Simulation summary

La2MgPd3As4 (space group P-4m2) / r2SCAN / permittivity at 633 nm (ε1) 7.5 / permittivity at 633 nm (ε2) 15
Ga4YCa2 (space group Immm, no. 71) / r2SCAN / permittivity at 633 nm (ε1) 1.6 / permittivity at 633 nm (ε2) 21
La4Rh3 (space group I-43d) / r2SCAN / permittivity at 633 nm (ε1) 1.1 / permittivity at 633 nm (ε2) 24
GaTi2HfC (space group P4/mmm, no. 123) / r2SCAN / permittivity at 633 nm (ε1) 17 / permittivity at 633 nm (ε2) 15
WTa (space group Cmmm, no. 65) / r2SCAN / permittivity at 633 nm (ε2) 23
ordered Hf0.5Ti0.5Pd2 (space group C2/m, no. 12) / r2SCAN / permittivity at 633 nm (ε1) 12 / permittivity at 633 nm (ε2) 13
Al2FeB2 (space group P4/mbm, no. 127) / r2SCAN / permittivity at 633 nm (ε1) 7.7 / permittivity at 633 nm (ε2) 15
Hf2CP (space group P6_3/mmc, no. 194) / r2SCAN / permittivity at 633 nm (ε1) 9.4 / permittivity at 633 nm (ε2) 14
AlSr2Si3 (space group Imm2, no. 44) / r2SCAN / permittivity at 633 nm (ε1) 0.90 / permittivity at 633 nm (ε2) 10
Bi2AuPtSr (space group P2_1/m, no. 11) / r2SCAN+rVV10 / permittivity at 633 nm (ε1) 1.7 / permittivity at 633 nm (ε2) 17
Ga2InRhSc3Ge2 (space group Amm2, no. 38) / r2SCAN / permittivity at 633 nm (ε1) 11 / permittivity at 633 nm (ε2) 20
GaIrTi4 (space group C2/m, no. 12) / r2SCAN / permittivity at 633 nm (ε1) 2.5 / permittivity at 633 nm (ε2) 29